formula	symmetry	case	method	W_adh with Au(111) (DFT, r²SCAN) [J/m^2]	wetting ratio Wad/2γ with Au(111) (r²SCAN)	r2SCAN interface energy with Au(111) [J/m^2]
tetragonal MgVO2	I41/amd	partner: Au(111)	r2SCAN meta-GGA	1.35	0.78	0.82